DFT results

With r2SCAN meta-GGA, we obtain for hexagonal TiCu₂O₅ [P6₃/mmc] a unit cell volume (Z = 2) of 185.9 Å³.
Calculations on hexagonal TaSe₂ [P6̄m2] with r2SCAN+D3(BJ) yield a unit cell volume of 264.8 Å³ and a number of formula units Z of 4.
With r2SCAN+rVV10, we obtain for triclinic PbAlO₂H₂F₃ [P1̄] a unit cell volume (18 atoms) of 193.7 Å³.
Calculations on rhombohedral BiRbS₂ [R3̄m] with r2SCAN meta-GGA yield a unit cell volume (hexagonal axes, Z = 3) of 346.4 Å³.
With r2SCAN meta-GGA, we obtain for tetragonal Ga₂Ir₂La [P4/nmm] a unit cell volume of 189.3 Å³, a number of atoms in the cell of 10 and a volume per atom of 18.93 Å³.
With SOGGA, we obtain for Mn2CoIn [F-43m] (remark: doubtful) a unit cell volume (16 atoms) of 210.1 Å³.
With rev-vdW-DF2, we obtain for cubic TiSrO₃ a unit cell volume (Z = 1) of 60.57 Å³.
With HSE06 hybrid DFT, we obtain for Ba3Ti3O6(BO3)2 [P-62m] a unit cell volume of 253.8 Å³ and a number of formula units Z of 1.
With DFT (PBEsol), we obtain for tetragonal AlGaZn₂Ir₄ [P4/mmm] a unit cell volume of 107.4 Å³ and a number of formula units Z of 1.
Calculations on orthorhombic Al₂Ga₂Ba [Imm2] with DFT (PBEsol) yield a unit cell volume of 224.5 Å³ and a number of atoms in the cell of 10.
Calculations on monoclinic ZnNbI₄ [C2/m] with vdW-DF-cx yield a unit cell volume (Z = 2) of 371.6 Å³.
With PET-MAD-S 1.6+D3(BJ) (machine-learned potential), we obtain for monoclinic ZnCd₂Cl₆ [C2/m] a unit cell volume (18 atoms) of 422.6 Å³.
With r2SCAN meta-GGA, we obtain for orthorhombic NpGdPO [Pmc2₁] a unit cell volume (Z = 2) of 187.8 Å³ and a volume per atom of 23.47 Å³.
Calculations on monoclinic YGdBr₆ [C2] with r2SCAN+rVV10 yield a unit cell volume (Z = 2) of 558.1 Å³.
With PET-OMat-S+D3(BJ) (machine-learned potential), we obtain for Ca2NCl [R-3m] a unit cell volume (hexagonal axes, Z = 3) of 222.7 Å³.
With HSE06 hybrid DFT, we obtain for orthorhombic Cu₅Au₃ [Cmmm] a unit cell volume of 226.5 Å³ and a number of formula units Z of 2.
With r2SCAN meta-GGA, we obtain for orthorhombic Ti₃Se [Cmcm] a unit cell volume of 260.5 Å³ and a number of atoms in the cell of 16.
Calculations on orthorhombic SnW₃Ta₂ [Cmmm] with BEEF-vdW yield a unit cell volume (Z = 2) of 210.2 Å³.
Calculations on TaWGeSi3 [P4mm] with r2SCAN+SOC yield a unit cell volume (Z = 1) of 86.02 Å³ and a volume per atom of 14.34 Å³.
With DFT (PBEsol), we obtain for rhombohedral Ta₃ScC₄ [R3̄m] a unit cell volume (hexagonal axes) of 268.3 Å³ and a number of formula units Z of 3.
With MACE-MPA-0 (machine-learned potential), we obtain for monoclinic LiBO₂ [Cc] a unit cell volume of 161.8 Å³ and a number of formula units Z of 4.
Calculations on orthorhombic Zn₆Pt₅ [Immm] with r2SCAN meta-GGA yield a unit cell volume of 327.6 Å³ and a number of formula units Z of 2.
Calculations on tetragonal RhZr₁₀Sb₅ [I422] with r2SCAN meta-GGA yield a unit cell volume (Z = 2) of 695.4 Å³.
With PET-MAD-S 1.6 (machine-learned potential), we obtain for orthorhombic CdInTlGeS₄ [I222] a unit cell volume of 396.5 Å³ and a number of atoms in the cell of 16.